InCu5Sb (P4/mmm) was studied in r2SCAN meta-GGA, where its unit cell volume equals 108.2 Å³ and its number of formula units Z equals 1.